First-principles data

Formula  Symmetry  System  Functional  Remark  Result
C44H32O2P2  C2  -  r²SCAN+rVV10  -  mean Bader basin volume (C) 11.5 Å³; mean Bader basin volume (H) 6.8 Å³; mean Bader basin volume (P) 17.0 Å³; mean Bader basin volume (O) 13.4 Å³
Na3HoCl6  P21/c  -  r²SCAN and r²SCAN+rVV10  -  electronic permittivity 2.70; refractive index 1.64; birefringence 0.010; reflectance below the gap 0.059; electronic polarisability 20.8 Å³ per formula unit; highest polar longitudinal frequency 301 cm-1
CuPdTe3  P21/m  -  r²SCAN+rVV10  -  states at Fermi level with spin-orbit coupling 0.40 per eV per atom
Ir2CaGe2  I4/mmm  -  r2SCAN  -  field gradient Vzz (Ca) -2.32 ×10²¹ V/m²; field gradient's asymmetry (Ca) 0.00; quadrupole coupling size (Ca) 2.29 MHz; highest NQR line (Ca) 0.491 MHz; field gradient Vzz (Ge) 3.83 ×10²¹ V/m²; field gradient's asymmetry (Ge) 0.00
α-quartz SiO2  -  Pt(i)  DD-RSH-CAM  further charges may be stable  transition level above valence band (+3/+2) 1.42 eV; transition level below conduction band (+3/+2) 9.52 eV; transition level above valence band (+2/+1) 3.33 eV; transition level below conduction band (+2/+1) 7.61 eV; transition level above valence band (+1/0) 6.18 eV; transition level below conduction band (+1/0) 4.76 eV
AlTi3C2 MAX phase  -  -  r²SCAN+SOC  The undoped crystal's own electrons and holes change the coefficient by 10 μV/K or more up to 10²¹ per cm³ at 300 K, up to 10²¹ at 600 K and up to 10²¹ at 900 K, and the second set's often at heavier doping and lower temperature too. Those values hang on the overlap, and on giving electrons and holes the same relaxation time. r2SCAN can close a real gap. HSE06 gives these bands no gap  undoped Seebeck coefficient with scattering by density of states (600 K) 12 μV/K; undoped Seebeck coefficient with scattering by density of states (900 K) 15 μV/K
V4Nb5O12  Pmn2_1  -  r²SCAN+U  -  energy of formation -2.49 eV per atom
ordered Sr0.5Ca0.5Ga0.5Al0.5  Amm2  -  r2SCAN  -  nearest neighbours (Ga–Al) 2.58 Å; nearest neighbours (Ca–Ga) 3.25 Å; nearest neighbours (Sr–Al) 3.36 Å